Simulation summary

| crystal | symmetry | theory | computed derivative of the energy gap with respect to ln V [eV] | band gap pressure coefficient [meV per GPa] | computed volume deformation potential of the minimum direct band gap [eV] |
|---|---|---|---|---|---|
| orthorhombic Pb$_3$ZrTi$_2$O$_9$ | Pmm2 | r²SCAN | 1.21 | -17.1 | 0.78 |